Simulation summary

r2SCAN meta-GGA predicts that tetragonal Ir5RuLa8 in I-4 has a density of 9.99 g/cm³.
r2SCAN meta-GGA predicts that orthorhombic TaZn2Y2N5 in Cmc21 (NM calculation) has a density of 6.90 g/cm³ and a cohesive energy of 5.45 eV/atom.
r2SCAN meta-GGA gives trigonal Zr2O in P312 a density of 6.86 g/cm³, an energy above competing phases of 28 meV/atom, a cohesive energy of 6.70 eV/atom and a states at Fermi level of 0.39 per eV per atom.
r2SCAN+D3(BJ) gives Bi4As2Te3 in P-3m1 a density of 8.097 g/cm³, a mean distance to the nearest neighbour of 3.003 Å, a lattice constant a of 4.294 Å, a lattice constant c of 17.57 Å and a mean distance from the Te site to its first shell of neighbours of 3.140 Å.
r2SCAN meta-GGA gives Ti3C in Immm a density of 4.42 g/cm³, an energy above competing phases of 80 meV/atom, a cohesive energy of 5.90 eV/atom and a states at Fermi level of 0.90 per eV per atom.
r2SCAN+rVV10 predicts that tetragonal ZrCuBa2N3 in P4/nmm has a density of 5.90 g/cm³, an energy above competing phases of 41 meV/atom and a cohesive energy of 5.23 eV/atom.
r2SCAN+U+rVV10 gives V2OF7 in Pc a density of 3.62 g/cm³.
r2SCAN+rVV10 predicts that amorphous La2O3-doped ZrO2 (22.7 mol% La2O3) (remark: a learned potential made the glass) has a density of 5.624 g/cm³, a Young's modulus of 106.576 GPa, a mean coordination of the cations of 6.451, a mean bond length of 2.271 Å and a formation energy of -3.703 eV/atom.
In the lab, SrSiO3 (C2/c) shows a density of 3.65 g/cm³ (monoclinic). r2SCAN meta-GGA gives α-SrSiO3 a density of 3.65 g/cm³ and a cohesive energy of 6.27 eV/atom.
r2SCAN+rVV10 gives a-Te54Si46 (remark: a learned potential made the glass) a density of 4.18 g/cm³.
r2SCAN meta-GGA predicts that Ni2InGa in P63/mmc has a density of 8.81 g/cm³, an energy above competing phases of 21 meV/atom, a cohesive energy of 3.93 eV/atom and a states at Fermi level of 0.43 per eV per atom.
DFT (PBEsol) predicts that hexagonal GaZnNb4C2 in P-6m2 has a density of 7.735 g/cm³, a mean distance to the nearest neighbour of 2.325 Å, a lattice constant a of 3.128 Å, a lattice constant c of 13.45 Å and a mean distance from the Ga site to its 12 nearest neighbours of 2.972 Å.
r2SCAN meta-GGA gives rhombohedral HfLu2MgO6 in R-3 a density of 8.691 g/cm³, a mean distance to the nearest neighbour of 2.099 Å, a lattice constant a of 5.544 Å, a lattice constant c of 13.97 Å and a mean distance from the Lu site to its 3 nearest neighbours of 2.177 Å.
r2SCAN meta-GGA gives orthorhombic FeTiGe in Pnma a density of 6.83 g/cm³, a cohesive energy of 4.92 eV/atom and a states at Fermi level of 0.249 per eV per atom.
DFT (PBEsol) gives Nb6Fe7 in R-3m a density of 8.99 g/cm³, an energy above competing phases of -3 meV/atom and a states at Fermi level of 1.21 per eV per atom.
r2SCAN+rVV10 predicts that amorphous P2O5-doped SiO2 (8.1 mol% P2O5) (remark: a learned potential made the glass; the cells have voids) has a density of 2.27 g/cm³.
Measurements on MgO (Fm-3m) find a density of 3.58 g/cm³ (Irtran 5) and a cohesive energy of 998.57 kJ/mol (298 K). r2SCAN+rVV10 gives MgO in I4/m a density of 2.50 g/cm³ and a cohesive energy of 5.17 eV/atom.
In the lab, TaSnS2 (P63/mmc) shows a density of 7.31 g/cm³ (density from cell, neutron powder diffraction). r2SCAN meta-GGA predicts that hexagonal TaSnS2 in P63/mmc has a density of 7.19 g/cm³, an energy above competing phases of 2 meV/atom, a cohesive energy of 5.23 eV/atom and a states at Fermi level of 0.25 per eV per atom.
r2SCAN meta-GGA gives triclinic Cu3GeO5 in P-1 a density of 6.20 g/cm³, an energy above competing phases of 41 meV/atom and a cohesive energy of 4.39 eV/atom.
r2SCAN meta-GGA gives Sr4BaS5 in I4/mmm a density of 3.732 g/cm³, a mean distance to the nearest neighbour of 3.016 Å, a lattice constant a of 4.340 Å, a lattice constant c of 30.62 Å and a mean distance from the Ba site to its 6 nearest neighbours of 3.100 Å.
r2SCAN+rVV10 gives monoclinic SiBCNH3Cl5 in P21/m (remark: elastically unstable) a density of 1.93 g/cm³.
r2SCAN+U predicts that Cs3Na2Mn2F9 in I4/mmm has a density of 4.52 g/cm³ and an energy above competing phases of 14 meV/atom.
DFT (PBEsol) predicts that Mg2Pd2H in Cmce has a density of 6.61 g/cm³, an energy above competing phases of 11 meV/atom and a states at Fermi level of 0.27 per eV per atom.
DFT (PBEsol) gives ZrTeSe in Cm a density of 7.068 g/cm³, a mean distance to the nearest neighbour of 2.800 Å, a lattice constant a of 10.80 Å, a lattice constant b of 3.714 Å, a lattice constant c of 8.135 Å and a β of the conventional cell of 120.9 °.